With SevenNet-l3i5 (machine-learned potential), we obtain for Rb₂TeO₂F₄ (I4/m, no. 87) a bulk modulus of 10 GPa.
With HSE06 + spin-orbit coupling, we obtain for hole transport in hexagonal lanthanum trihydroxide a Seebeck coefficient at 600 K (doping 1e+18 per cm³) of 632 μV/K, a Seebeck coefficient at 600 K (doping 1e+19 per cm³) of 434 μV/K, a Seebeck coefficient at 600 K (doping 1e+20 per cm³) of 244 μV/K and a Seebeck coefficient at 600 K (doping 1e+21 per cm³) of 102 μV/K.
Calculations on Nb₂Rh₉Pd (P4/mmm, no. 123) with r²SCAN yield a states at the Fermi level per eV per atom of its element (Nb 4d) of 0.42, a states at the Fermi level per eV per atom of its element (Rh 4d) of 0.76 and a states at the Fermi level per eV per atom of its element (Pd 4d) of 0.73.
Calculations on Fe2PdPtNi4B4 (Amm2) with PET-OMat-S (machine-learned potential) yield a volume of 9.8 Å³/atom.
With r²SCAN+rVV10, we obtain for AgBi(IO₃)₄ (Cc, no. 9) an electrons per atom (filled shells, I 5p) of 2.2, a band centre from the valence band top (filled shells, I 5p) of -5.96 eV, an electrons per atom (filled shells, O 2p) of 4.9 and a band centre from the valence band top (filled shells, O 2p) of -3.34 eV.
Calculations on CsMgIrCl₆ (P312, no. 149) with r²SCAN (remark: doubtful) yield a mean electron effective mass of 5.09 m_e.
Calculations on trigonal Ta₂C (01-11) on a B1 MgO (100) substrate with r²SCAN+rVV10 yield a shortest distance across of 2.16 Å and an interface dipole of 1.89 eV.
Calculations on Im-3m Cr(110) on Pm-3m FeNi3(110) with r²SCAN+rVV10 yield a work of separation of 4.53 J/m², a shortest distance across of 2.37 Å and a contact potential of 0.59 eV.
Calculations on BaMnCl4 (I41/amd) with r²SCAN+U+rVV10 yield a nearest neighbours (Mn–Cl) of 2.36 Å and a nearest neighbours (Ba–Cl) of 3.10 Å.
Calculations on a self-localized hole in ScInS₂ (R-3m, no. 166) with r²SCAN (remark: no self-trapped carrier was found) yield a trapping energy of 0.00 eV.
Calculations on AlB2-type yttrium diboride with r²SCAN yield a shear modulus of 158 GPa and a Young's modulus of 360 GPa.
Calculations on the (1 0 0) surface of strontium oxyorthosilicate (Sr₃SiO₅) (I4/mcm, no. 140) (outermost layer Sr, subsurface 2 O) with r²SCAN yield a tensile surface stress averaged over directions of 0.4 N/m.